DFT results

When recoil-free γ-ray resonance absorption by osmium-189 in Sr₂CoOsO₆ (P1̄) is calculated with DFT-r2SCAN, the Os IS (vs. 189Ir source) is -0.77 mm/s. We ran DFT-r2SCAN on recoil-free γ-ray resonance absorption by osmium-189 in Pa₂Os₃Si (R3̄m) and found that its Os IS (vs. 189Ir source) is -0.66 mm/s. When the 189Os Mössbauer spectrum of K3NaOs2O9 (P63/mmc) is calculated with DFT-r2SCAN, the Os IS (vs. 189Ir source) is -1.98 mm/s.